Simulation summary

When Fr2Np2O7 (C2/m) is calculated with r²SCAN, the bulk over shear modulus is 2.70, the longitudinal sound speed is 3.15 km/s, the transverse sound speed is 1.57 km/s, the mean sound speed is 1.76 km/s, the Debye temperature is 192 K and the minimum lattice thermal conductivity is 0.47 W/(m K).